DFT results

## intermetallic Ba<sub>2</sub>Mg<sub>2</sub>Ga (No. 15)
DFT (r2SCAN) results
plasma frequency: 1.90 eV
rms Fermi velocity: 2.92 ×10⁵ m/s
resistivity times mean free path: 43.0 ×10⁻¹⁶ Ω m²
lowest plasma frequency: 1.41 eV
highest plasma frequency: 2.35 eV
resistivity times mean free path along best axis: 30.6 ×10⁻¹⁶ Ω m²

## intermetallic MgAgGa<sub>2</sub> (No. 123)
DFT (r2SCAN) results
plasma frequency: 9.37 eV
rms Fermi velocity: 13.9 ×10⁵ m/s
resistivity times mean free path: 7.99 ×10⁻¹⁶ Ω m²
lowest plasma frequency: 8.44 eV
highest plasma frequency: 9.80 eV
resistivity times mean free path along best axis: 7.36 ×10⁻¹⁶ Ω m²

## intermetallic Ni<sub>6</sub>ZnAl<sub>3</sub> (No. 11)
DFT (r2SCAN) results
plasma frequency: 4.18 eV
rms Fermi velocity: 4.12 ×10⁵ m/s
resistivity times mean free path: 12.2 ×10⁻¹⁶ Ω m²
lowest plasma frequency: 2.96 eV
highest plasma frequency: 5.21 eV
resistivity times mean free path along best axis: 7.86 ×10⁻¹⁶ Ω m²

## intermetallic La<sub>6</sub>Co<sub>3</sub>Ag (No. 11)
DFT (r2SCAN) results
plasma frequency: 1.64 eV
rms Fermi velocity: 2.07 ×10⁵ m/s
resistivity times mean free path: 41.7 ×10⁻¹⁶ Ω m²
lowest plasma frequency: 1.27 eV
highest plasma frequency: 2.00 eV
resistivity times mean free path along best axis: 30.3 ×10⁻¹⁶ Ω m²

## intermetallic Sr<sub>2</sub>Mg<sub>5</sub>Zn<sub>12</sub> (No. 166)
DFT (r2SCAN) results
plasma frequency: 3.92 eV
rms Fermi velocity: 5.83 ×10⁵ m/s
resistivity times mean free path: 20.3 ×10⁻¹⁶ Ω m²
lowest plasma frequency: 3.46 eV
highest plasma frequency: 4.12 eV
resistivity times mean free path along best axis: 18.7 ×10⁻¹⁶ Ω m²

## Ag4PaF10 (I4/m)
DFT (r2SCAN) results
plasma frequency: 0.38 eV
rms Fermi velocity: 0.27 ×10⁵ m/s
resistivity times mean free path: 102 ×10⁻¹⁶ Ω m²
lowest plasma frequency: 0.35 eV
highest plasma frequency: 0.42 eV
resistivity times mean free path along best axis: 82.1 ×10⁻¹⁶ Ω m²

## holmium ruthenium silicide (Ho<sub>3</sub>Ru<sub>4</sub>Si<sub>12</sub>) (No. 64)
DFT (r2SCAN) results
plasma frequency: 1.90 eV
rms Fermi velocity: 3.35 ×10⁵ m/s
resistivity times mean free path: 49.4 ×10⁻¹⁶ Ω m²
lowest plasma frequency: 1.86 eV
highest plasma frequency: 1.92 eV
resistivity times mean free path along best axis: 48.7 ×10⁻¹⁶ Ω m²

## La<sub>2</sub>SbTe (No. 59)
r²SCAN+rVV10 results
plasma frequency: 3.76 eV
rms Fermi velocity: 6.45 ×10⁵ m/s
resistivity times mean free path: 23.0 ×10⁻¹⁶ Ω m²
lowest plasma frequency: 3.56 eV
highest plasma frequency: 3.99 eV
resistivity times mean free path along best axis: 20.9 ×10⁻¹⁶ Ω m²

## intermetallic Y<sub>2</sub>Au<sub>5</sub>Zn<sub>3</sub> (No. 36)
DFT (r2SCAN) results
plasma frequency: 3.42 eV
rms Fermi velocity: 4.44 ×10⁵ m/s
resistivity times mean free path: 20.1 ×10⁻¹⁶ Ω m²
lowest plasma frequency: 2.22 eV
highest plasma frequency: 4.53 eV
resistivity times mean free path along best axis: 12.0 ×10⁻¹⁶ Ω m²

## titanium molybdenum germanide (Ti<sub>2</sub>MoGe) (No. 123)
DFT (r2SCAN) results
plasma frequency: 3.55 eV
rms Fermi velocity: 3.95 ×10⁵ m/s
resistivity times mean free path: 17.0 ×10⁻¹⁶ Ω m²
lowest plasma frequency: 3.39 eV
highest plasma frequency: 3.84 eV
resistivity times mean free path along best axis: 15.4 ×10⁻¹⁶ Ω m²

## CrMnRuSn (F-43m)
DFT (r2SCAN) results
plasma frequency: 4.00 eV
rms Fermi velocity: 4.96 ×10⁵ m/s
resistivity times mean free path: 15.9 ×10⁻¹⁶ Ω m²
spin polarisation of current: 77 %

## gadolinium chromium boride (GdCrB<sub>4</sub>) (No. 55)
DFT (r2SCAN) results
plasma frequency: 0.88 eV
rms Fermi velocity: 2.40 ×10⁵ m/s
resistivity times mean free path: 161 ×10⁻¹⁶ Ω m²
lowest plasma frequency: 0.77 eV
highest plasma frequency: 0.98 eV
resistivity times mean free path along best axis: 132 ×10⁻¹⁶ Ω m²

## Y4Ru3Ag (P4/mmm)
DFT (r2SCAN) results
plasma frequency: 4.67 eV
rms Fermi velocity: 6.13 ×10⁵ m/s
resistivity times mean free path: 14.5 ×10⁻¹⁶ Ω m²
lowest plasma frequency: 4.22 eV
highest plasma frequency: 5.45 eV
resistivity times mean free path along best axis: 11.1 ×10⁻¹⁶ Ω m²

## PdRh2Te4 (C2/m)
DFT (r2SCAN) results
plasma frequency: 3.65 eV
rms Fermi velocity: 5.09 ×10⁵ m/s
resistivity times mean free path: 19.8 ×10⁻¹⁶ Ω m²
lowest plasma frequency: 2.84 eV
highest plasma frequency: 4.05 eV
resistivity times mean free path along best axis: 16.0 ×10⁻¹⁶ Ω m²

## thallium scandium chromium selenide (Tl<sub>3</sub>ScCr<sub>2</sub>Se<sub>6</sub>) (No. 12)
DFT (r2SCAN) results
plasma frequency: 0.56 eV
rms Fermi velocity: 2.75 ×10⁵ m/s
resistivity times mean free path: 477 ×10⁻¹⁶ Ω m²
lowest plasma frequency: 0.38 eV
highest plasma frequency: 0.71 eV
resistivity times mean free path along best axis: 308 ×10⁻¹⁶ Ω m²

## lanthanum nickel copper arsenide (La<sub>2</sub>Ni<sub>3</sub>CuAs<sub>4</sub>) (No. 115)
DFT (r2SCAN) results
plasma frequency: 3.28 eV
rms Fermi velocity: 4.52 ×10⁵ m/s
resistivity times mean free path: 22.2 ×10⁻¹⁶ Ω m²
lowest plasma frequency: 2.63 eV
highest plasma frequency: 3.56 eV
resistivity times mean free path along best axis: 18.8 ×10⁻¹⁶ Ω m²

## intermetallic BaLa<sub>2</sub>Ga<sub>6</sub> (No. 191)
DFT (r2SCAN) results
plasma frequency: 2.85 eV
rms Fermi velocity: 3.68 ×10⁵ m/s
resistivity times mean free path: 24.5 ×10⁻¹⁶ Ω m²
lowest plasma frequency: 2.63 eV
highest plasma frequency: 2.95 eV
resistivity times mean free path along best axis: 23.9 ×10⁻¹⁶ Ω m²

## palladium gallium antimonide (Pd<sub>5</sub>GaSb) (No. 123)
DFT (r2SCAN) results
plasma frequency: 3.39 eV
rms Fermi velocity: 7.22 ×10⁵ m/s
resistivity times mean free path: 32.5 ×10⁻¹⁶ Ω m²
lowest plasma frequency: 3.04 eV
highest plasma frequency: 4.00 eV
resistivity times mean free path along best axis: 24.3 ×10⁻¹⁶ Ω m²

## intermetallic Ni<sub>3</sub>Pt<sub>4</sub>Ga<sub>2</sub> (No. 12)
DFT (r2SCAN) results
plasma frequency: 4.39 eV
rms Fermi velocity: 3.73 ×10⁵ m/s
resistivity times mean free path: 12.9 ×10⁻¹⁶ Ω m²
lowest plasma frequency: 4.04 eV
highest plasma frequency: 4.89 eV
resistivity times mean free path along best axis: 12.1 ×10⁻¹⁶ Ω m²

## NiSi<sub>3</sub>P<sub>2</sub> (No. 1)
DFT (r2SCAN) results
plasma frequency: 0.83 eV
rms Fermi velocity: 3.56 ×10⁵ m/s
resistivity times mean free path: 264 ×10⁻¹⁶ Ω m²
lowest plasma frequency: 0.59 eV
highest plasma frequency: 0.97 eV
resistivity times mean free path along best axis: 210 ×10⁻¹⁶ Ω m²

## yttrium copper zinc silicide (Y<sub>2</sub>Cu<sub>4</sub>ZnSi<sub>3</sub>) (No. 115)
DFT (r2SCAN) results
plasma frequency: 5.09 eV
rms Fermi velocity: 7.15 ×10⁵ m/s
resistivity times mean free path: 14.6 ×10⁻¹⁶ Ω m²
lowest plasma frequency: 4.64 eV
highest plasma frequency: 5.31 eV
resistivity times mean free path along best axis: 13.1 ×10⁻¹⁶ Ω m²

## scandium manganese antimonide (Sc<sub>6</sub>Mn<sub>2</sub>Sb) (No. 71)
DFT (r2SCAN) results
plasma frequency: 0.93 eV
rms Fermi velocity: 1.16 ×10⁵ m/s
resistivity times mean free path: 70.6 ×10⁻¹⁶ Ω m²
lowest plasma frequency: 0.81 eV
highest plasma frequency: 1.01 eV
resistivity times mean free path along best axis: 59.2 ×10⁻¹⁶ Ω m²

## SrPdBi (P63/mmc)
r²SCAN+rVV10 results
plasma frequency: 4.25 eV
rms Fermi velocity: 4.48 ×10⁵ m/s
resistivity times mean free path: 16.0 ×10⁻¹⁶ Ω m²
lowest plasma frequency: 1.99 eV
highest plasma frequency: 5.01 eV
resistivity times mean free path along best axis: 12.8 ×10⁻¹⁶ Ω m²

## intermetallic Ca<sub>8</sub>MgPd<sub>2</sub> (No. 12)
DFT (r2SCAN) results
plasma frequency: 2.75 eV
rms Fermi velocity: 3.34 ×10⁵ m/s
resistivity times mean free path: 24.1 ×10⁻¹⁶ Ω m²
lowest plasma frequency: 2.57 eV
highest plasma frequency: 2.93 eV
resistivity times mean free path along best axis: 21.6 ×10⁻¹⁶ Ω m²